C8H4Br6 (C2/c) by HSE -> calculated band gap 4.01 eV